Calculated properties

Sc3Co2Ga9 [Immm] was studied in r²SCAN, where its Sc 3d contribution to N(E_F) in states per eV per Sc atom equals 0.32, its Co 3d contribution to N(E_F) in states per eV per Co atom equals 0.38, its Ga 4s contribution to N(E_F) in states per eV per Ga atom equals 0.011 and its Ga 4p contribution to N(E_F) in states per eV per Ga atom equals 0.084.
Within r²SCAN, La2Y3Au4 [P2_1/c] is found to have a La 5d contribution to N(E_F) in states per eV per La atom of 1.46, a La 4f contribution to N(E_F) in states per eV per La atom of 0.15, an Y 4d contribution to N(E_F) in states per eV per Y atom of 1.11 and an Au 5d contribution to N(E_F) in states per eV per Au atom of 0.069.
HfTaGa [Ima2] was studied in r²SCAN, where its Hf 5d contribution to N(E_F) in states per eV per Hf atom equals 0.45, its Ta 5d contribution to N(E_F) in states per eV per Ta atom equals 0.43, its Ga 4s contribution to N(E_F) in states per eV per Ga atom equals 0.007 and its Ga 4p contribution to N(E_F) in states per eV per Ga atom equals 0.094.
MoRuP [P-62m] was studied in r²SCAN, where its Mo 4d contribution to N(E_F) in states per eV per Mo atom equals 1.09, its Ru 4d contribution to N(E_F) in states per eV per Ru atom equals 0.60 and its P 3p contribution to N(E_F) in states per eV per P atom equals 0.075.